First-principles data

| compound | space group | system | functional | phonon thermal conductivity along the a axis [W/m·K] | κ_L along b [W/m·K] | c-axis phonon thermal conductivity k_ph [W/m·K] |
|---|---|---|---|---|---|---|
| xenotime yttrium phosphate | - | temperature: 600 K | r2SCAN meta-GGA | 7.1 | 7.1 | 11 |
| Ca4RhO6 | R-3c | temperature: 300 K | r2SCAN meta-GGA | 3.7 | 3.7 | 6.1 |
| ordered CrSe1.5S0.5 | P3m1 | temperature: 300 K | r²SCAN+rVV10 | 41 | 41 | 1.4 |
| LiBaBO3 | P21/c | at 300 K | r2SCAN meta-GGA | 1.6 | 1.8 | 1.8 |